Computed values

triclinic Na₂VSO₄F₃ (P1̄) | r2SCAN+U | net magnetic moment μ 0.00 μ_B/atom
orthorhombic GaIn₄AsSb₄ (Imm2), at a pressure of 4.5 GPa | PBEsol | wavenumber of the lowest-lying optical phonon at the Brillouin zone centre (negative if imaginary) 17.20 cm-1
cubic Zn₇MgSe₈ (F4̄3m), Se_Zn defect, 4b site (0.5, 0.5, 0.5) | HSE06 | transition level ε(2+/+) measured from the VBM 0.23 eV | transition level ε(2+/+) measured down from the CBM 2.26 eV | transition level ε(+/0) measured from the VBM 0.63 eV | transition level ε(+/0) measured down from the CBM 1.86 eV | transition level ε(0/-) measured from the VBM 2.05 eV | transition level ε(0/-) measured down from the CBM 0.44 eV
a-Te₀.₅₂S₀.₄₃Ge₀.₀₅ | r2SCAN+rVV10 (remark: a learned potential made the glass; this method failed its lab check; its conductivities tend to be low) | Allen–Feldman (AF) thermal conductivity at T = 300 K 0.136 W/m-K | 300 K thermal diffusivity 0.110 mm²/s
rhombohedral Al₁₂Mg₁₆Sr (R3m) | r²SCAN | formation energy -0.03 eV per atom
triclinic Ba₂ZnScB₃O₉ (P1̄) | r²SCAN | magnitude of e²qQ/h at the Sc site 11.6 MHz | max. NQR freq. (Sc) 2.42 MHz
tetragonal Cu₂YSi₂ (I4/mmm) | r²SCAN | single-crystal elastic constant C11 226 GPa | single-crystal elastic constant C12 55.0 GPa | single-crystal elastic constant C13 86.3 GPa | single-crystal elastic constant C33 219 GPa | single-crystal elastic constant C44 95.1 GPa | single-crystal elastic constant C66 66.5 GPa
TiSn2Te6 (P-31m) | rVV10 (remark: doubtful: it relaxed to a cell whose proportions differ from the given one's by over 8%) | wavenumber of the lowest-lying optical phonon at the Brillouin zone centre (negative if imaginary) 28.94 cm-1
monoclinic NiNb₄ (C2/m), in the unit cell of Nb₄Pd | PBEsol | wavenumber of the lowest-lying optical phonon at the Brillouin zone centre (negative if imaginary) 93.89 cm-1
rhombohedral TlK₂AsCl₆ (R3), under biaxial strain of -0.8% in the (112̄0) plane | MACE-MPA-0 (machine-learned potential) | wavenumber of the lowest-lying optical phonon at the Brillouin zone centre (negative if imaginary) 30.62 cm-1
tetragonal Ru₂MoZr₃ (P4/mmm) | HSE06 (remark: without LO-TO splitting) | highest phonon wavenumber at q = 0 (without LO–TO splitting) 277 cm-1
tetragonal BeMgSe₂ (I4̄2d), electron transport | HSE06 with spin–orbit coupling | Seebeck coefficient at 900 K and a carrier concentration of 1e+18 cm⁻³ -527 μV/K | Seebeck coefficient at 900 K and a carrier concentration of 1e+19 cm⁻³ -332 μV/K | Seebeck coefficient at 900 K and a carrier concentration of 1e+20 cm⁻³ -165 μV/K
rhombohedral InGd₃O₆ (R3̄) | r²SCAN | net magnetic moment μ 0.00 μ_B/atom
monoclinic LuHOSe (P2₁/m) | r²SCAN | mean distance d_avg of the 3 nearest atoms from the Lu site 2.302 Å
tetragonal AlGa₄Ni₅ (P4/mmm), (101) surface plane, slab thickness = 8.5 Å | HSE06 | theoretical band-gap energy 0.00 eV
Zr6FeGa2 (P-62m) | PBEsol | formation energy -0.41 eV per atom